{"compound": "Sn7Rh2Ca3", "space_group": "Cmmm, orthorhombic", "method": "r²SCAN", "Rh 4d orbital occupancy per atom": 8.6, "band center ε_4d − EF of occupied Rh states [eV]": -2.64, "Sn 5s orbital occupancy per atom": 1.5, "band center ε_5s − EF of occupied Sn states [eV]": -7.40, "Sn 5p orbital occupancy per atom": 2.9, "band center ε_5p − EF of occupied Sn states [eV]": -2.84}
{"compound": "Ir2NbTi5", "space_group": "P-4m2, tetragonal", "method": "r²SCAN", "Ti 3d orbital occupancy per atom": 2.9, "band center ε_3d − EF of occupied Ti states [eV]": -1.45, "Nb 4d orbital occupancy per atom": 4.4, "band center ε_4d − EF of occupied Nb states [eV]": -1.99, "Ir 5d orbital occupancy per atom": 7.9, "band center ε_5d − EF of occupied Ir states [eV]": -3.18}
{"compound": "Ga8Ir3Tm3", "space_group": "Immm, orthorhombic", "method": "r²SCAN", "Ga 4p orbital occupancy per atom": 2.2, "band center ε_4p − EF of occupied Ga states [eV]": -3.65}
{"compound": "AuPt2Ca4", "space_group": "R-3m, rhombohedral", "method": "r²SCAN", "Pt 5d orbital occupancy per atom": 9.5, "band center ε_5d − EF of occupied Pt states [eV]": -2.96, "Au 5d orbital occupancy per atom": 9.8, "band center ε_5d − EF of occupied Au states [eV]": -5.00}
{"compound": "Ni2TaAl", "space_group": "Fm-3m", "method": "r²SCAN", "Ni 3d orbital occupancy per atom": 8.8, "band center ε_3d − EF of occupied Ni states [eV]": -2.44, "Ta 5d orbital occupancy per atom": 4.1, "band center ε_5d − EF of occupied Ta states [eV]": -3.29, "Al 3p orbital occupancy per atom": 2.6, "band center ε_3p − EF of occupied Al states [eV]": -3.87}
{"compound": "bismuth tungstate", "space_group": "C2/m, monoclinic", "method": "r²SCAN", "O 2p orbital occupancy per atom": 4.9, "occupied O 2p band centre relative to the VBM [eV]": -2.83}
{"compound": "La4AgAuN", "space_group": "Cmcm", "method": "r²SCAN", "Au 5d orbital occupancy per atom": 9.5, "band center ε_5d − EF of occupied Au states [eV]": -4.77, "N 2p orbital occupancy per atom": 3.9, "band center ε_2p − EF of occupied N states [eV]": -2.96}
{"compound": "Ga7Co5Zr", "space_group": "Imm2, orthorhombic", "method": "r²SCAN", "Zr 4d orbital occupancy per atom": 3.1, "band center ε_4d − EF of occupied Zr states [eV]": -2.59, "Co 3d orbital occupancy per atom": 7.8, "band center ε_3d − EF of occupied Co states [eV]": -2.39, "Ga 4s orbital occupancy per atom": 1.1, "band center ε_4s − EF of occupied Ga states [eV]": -7.14}